Simulation summary

a calculation of effective masses (r²SCAN on HSE06's structure, without spin-orbit coupling) run on Na2AgPO4 (space group Pmn21) finished: energy separation between the CBM and the opposite-spin conduction band edge = 0.00 eV, energy of the next band above the CBM at the same k-point, relative to the CBM = 2.04 eV, minimum splitting between the top two valence bands near the VBM = 0.00 eV, smallest principal effective mass of holes = 2.10 mₑ, maximum eigenvalue of the hole effective-mass tensor = 9.47 mₑ, energy separation between the VBM and the opposite-spin valence band edge = 0.00 eV
a calculation of effective masses (r²SCAN on HSE06's structure, without spin-orbit coupling) run on Ga3BN4 (space group Cm) finished: energy separation between the CBM and the opposite-spin conduction band edge = 0.00 eV, energy of the next band above the CBM at the same k-point, relative to the CBM = 1.49 eV, minimum splitting between the top two valence bands near the VBM = 0.13 eV, smallest principal effective mass of holes = 0.35 mₑ, maximum eigenvalue of the hole effective-mass tensor = 2.33 mₑ, energy separation between the VBM and the opposite-spin valence band edge = 0.00 eV